{"formula": "CsBaIr", "sg": "No. 62", "xc": "DFT-PBE", "unit cell volume [Å³]": 422.8, "number of atoms in the cell": 12}
{"formula": "TiMo3N4", "sg": "C2/m", "xc": "DFT-PBEsol", "unit cell volume (16 atoms) [Å³]": 155.1}
{"formula": "Cs3FeS4", "sg": "I4/mmm", "xc": "DFT-HSE06", "remark": "not the ground state", "unit cell volume [Å³]": 583.6, "number of formula units Z": 2}
{"formula": "Y3Sb2Te", "sg": "No. 164", "xc": "DFT (LDA)", "unit cell volume [Å³]": 167.2, "number of atoms in the cell": 6, "volume per atom [Å³]": 27.87}
{"formula": "NiPd", "sg": "No. 166", "xc": "PW91", "unit cell volume (hexagonal axes, Z = 3) [Å³]": 79.68}
{"formula": "PbGe3Se2Te2", "sg": "No. 42", "xc": "DFT-PBEsol", "unit cell volume (32 atoms) [Å³]": 857.4, "volume per atom [Å³]": 26.79}
{"formula": "Li2SrTaNbO7", "sg": "No. 107", "xc": "MACE-MPA-0 (machine-learned potential)", "unit cell volume (Z = 2) [Å³]": 298.0, "volume per atom [Å³]": 12.41}
{"formula": "Sc2TaPt3", "sg": "No. 71", "xc": "DFT-r2SCAN", "unit cell volume [Å³]": 218.3, "number of formula units Z": 2}
{"formula": "TlCuSe2", "sg": "No. 122", "xc": "PBE0", "unit cell volume [Å³]": 410.9, "number of formula units Z": 4}
{"formula": "Gd2Th3C", "sg": "No. 166", "xc": "DFT-r2SCAN", "unit cell volume (hexagonal axes, Z = 3) [Å³]": 525.4}
{"formula": "WMo", "sg": "R3", "xc": "DFT-PBEsol", "unit cell volume (hexagonal axes) [Å³]": 378.2, "number of formula units Z": 12, "volume per atom [Å³]": 15.76}
{"formula": "Li2ClBr", "sg": "No. 115", "xc": "DFT-HSE06", "unit cell volume [Å³]": 91.09, "number of formula units Z": 1, "volume per atom [Å³]": 22.77}